First-principles data

Formula	Symmetry	Functional	Remark	Result
BaCrF6	Fm-3m	PBEsol	another spin order may be lower	net magnetic moment 2.0 μB/formula unit
TlPdF3	Pm-3m	r2SCAN	-	total magnetic moment 0.00 μB/formula unit
SiSe2	P2/c	r2SCAN+rVV10	-	net moment 0.00 μB per formula unit
AgCd2GaTe4	I-42m	r2SCAN+rVV10	-	total spin moment per formula unit 0.00 μB